| Compound | Space group | Functional | Result |
|---|---|---|---|
| scandium hafnium nitride ScHf5N5 | C2/m | r2SCAN+rVV10 | conventional cell volume 274.1 Å³; number of atoms in the cell 22; volume per atom 12.46 Å³ |
| cesium actinium molybdenum oxide CsAcMo2O8 | P-3m1 | hybrid DFT (HSE06) | conventional cell volume (12 atoms) 280.1 Å³ |
| lanthanum tin antimonide La5SnSb4 | I4/m | r2SCAN+rVV10 | conventional cell volume (20 atoms) 697.0 Å³ |
| Ca2P2S6 | P21/c | r2SCAN+rVV10 | conventional cell volume (Z = 2) 433.6 Å³; volume per atom 21.68 Å³ |
| Be5Hf intermetallic | P6/mmm | DFT (LDA) | conventional cell volume 58.28 Å³; number of formula units Z 1 |
| Cu12Hg6Sn5SiTe24 | C2 | HSEsol | conventional cell volume (Z = 2) 2785 Å³ |
| InCu2SnBi intermetallic | C2/m | DFT-PBEsol | conventional cell volume 426.0 Å³; number of atoms in the cell 20 |
| TaAg2 intermetallic | P6/mmm | DFT-PBEsol | conventional cell volume (3 atoms) 49.91 Å³ |
| barium titanium lead oxide Ba2TiPbO6 | P4/mmm | DFT-PBE | conventional cell volume (Z = 1) 145.9 Å³ |
| Li3Ti3Cl14 | P1 | r2SCAN+U | conventional cell volume 505.6 Å³; number of atoms in the cell 20 |
| calcium iridium boride CaIrB | Cmce | DFT (r2SCAN) | conventional cell volume (Z = 8) 431.0 Å³ |
| Ti4Ru3Cu | Pmmm | DFT-PBEsol | conventional cell volume 112.6 Å³; number of atoms in the cell 8 |
| titanium copper oxide Ti3Cu2O | P4132 | DFT-PBEsol | conventional cell volume (24 atoms) 293.0 Å³; volume per atom 12.21 Å³ |
| CaCuSi | P63/mmc | DFT (r2SCAN) | conventional cell volume 120.5 Å³; number of formula units Z 2; volume per atom 20.08 Å³ |
| tantalum titanium silicide Ta3TiSi8 | C222 | MACE-MPA-0 (machine-learned potential) | conventional cell volume 346.1 Å³; number of formula units Z 2 |
| ordered Ba0.5Sr0.5ScSe3 | Cm | MACE-MPA-0+D3(BJ) (machine-learned potential) | conventional cell volume (20 atoms) 561.7 Å³ |